Calculated properties

DFT (PBE) run on SrSn2P2 (space group R-3m) finished: volume of the conventional unit cell (hexagonal axes, 15 atoms) = 401.2 Å³
DFT (PBEsol) run on scandium indium aluminum oxide (ScIn2AlO6) (space group R3) finished: unit-cell volume (hexagonal axes) = 339.4 Å³, number of formula units Z = 3
DFT-LDA run on mercuric fluoride (HgF2) (space group Fm-3m) finished: volume of the unit cell = 162.1 Å³, number of formula units Z = 4, volume per atom = 13.51 Å³
DFT (r2SCAN) run on thallium tantalum vanadium oxide (Tl2TaV5O16) (space group Pm) finished: cell volume V = 341.8 Å³, number of atoms in the cell = 24, volume per atom = 14.24 Å³
DFT (PBEsol) run on NbO2 (space group I41/amd) finished: cell volume (Z = 4) = 138.8 Å³, volume per atom = 11.56 Å³
DFT (PBE) run on Cs2LiGaH5F (space group Cm) finished: unit cell volume = 363.6 Å³, number of atoms in the cell = 20
DFT (PBEsol) run on PdAgCuSe4 (space group Imma) finished: conventional cell volume (28 atoms) = 583.9 Å³
DFT-LDA run on Mo-Ru compound Mo7Ru (space group Im-3m) finished: volume of the unit cell (16 atoms) = 237.9 Å³
DFT (r2SCAN) run on OsSbP (space group Pmn21) finished: cell volume = 108.5 Å³, number of atoms in the cell = 6, volume per atom = 18.08 Å³
DFT-LDA run on lead silicide (PbSi9) (space group I-4m2) finished: cell volume (Z = 2) = 418.9 Å³, volume per atom = 20.95 Å³
optB88-vdW run on MgTiTe2 (space group P63/mmc) finished: conventional cell volume = 196.6 Å³, number of formula units Z = 2
DFT-LDA run on rock-salt InSb (space group Fm-3m) finished: cell volume V = 215.8 Å³, number of atoms in the cell = 8